DFT results

La7Ir2Te2 [Imm2]
functional: DFT-r2SCAN
net spin moment (with spin-orbit coupling): 0.28 μB per formula unit